formula  symmetry  system  theory  result
hexagonal lanthanum nickel copper silicide LaNiCuSi  P6_3mc, #186  cell parameters taken from SrNiCuSi  r2SCAN  average nearest-neighbor distance 2.540 Å; ⟨d⟩ from the La site to its 14 NNs 3.338 Å
trigonal Rh3Sn2 intermetallic  P-3m1, #164  -  r2SCAN  mean imaginary dielectric constant ε₂ due to interband transitions at wavelengths of 800 to 2500 nm 26